Computed values

O2 V1 [Fm-3m] by PET-OMat-S (machine-learned potential) => cell volume V (Z = 4) 111.0 Å³, volume per atom 9.249 Å³
Au1 Cl3 Cs4 [Im-3m] by DFT-r2SCAN => volume of the unit cell 586.7 Å³, number of formula units Z 2
As1 Au1 Sr2 [R-3m] by rMS-RPBEl => volume of the conventional unit cell (hexagonal axes, Z = 3) 411.5 Å³
K1 Pd6 Rb3 Te8 [C2] by MACE-MPA-0 (machine-learned potential) => unit-cell volume (36 atoms) 1142 Å³
NaLuO2 [C2/m] by DFT-r2SCAN => unit-cell volume (Z = 14) 715.1 Å³
Fe2 Ni1 O4 [C2/m] by r2SCANh => cell volume (Z = 8) 577.9 Å³, volume per atom 10.32 Å³
Mo1 Ni7 [P-6m2] by HISS => conventional cell volume (8 atoms) 86.46 Å³, volume per atom 10.81 Å³
As1 Ba1 Cu1 O1 Sr1 [Pm] by SOGGA11 => cell volume V (10 atoms) 242.7 Å³
Si3 V3 W2 [P6_3/mcm] by DFT-r2SCAN => volume of the unit cell (16 atoms) 230.2 Å³, volume per atom 14.39 Å³
As2 O3 [R-3c] by DFT-r2SCAN => volume of the conventional unit cell (hexagonal axes, 30 atoms) 540.0 Å³
CaSnHf2O6 [P4/mmm] by DFT-r2SCAN => unit cell volume 136.3 Å³, number of atoms in the cell 10
Au2Cu8Ge [C2/m] by DFT-r2SCAN => unit cell volume (22 atoms) 299.9 Å³
Co4 Ni1 Zr5 [Cmcm] by DFT-r2SCAN => cell volume 655.6 Å³, number of atoms in the cell 40, volume per atom 16.39 Å³
Mn1 Ni1 Te4 [P2/m] by rVV10 => cell volume (Z = 1) 151.9 Å³, volume per atom 25.32 Å³
Ba2 O6 Sn1 Ti1 [Fm-3m] by MACE-MPA-0 (machine-learned potential) => unit cell volume 550.7 Å³, number of atoms in the cell 40
Al2 As3 Ga1 In1 Sb1 [Cm] by DFT-r2SCAN => cell volume 334.5 Å³, number of formula units Z 2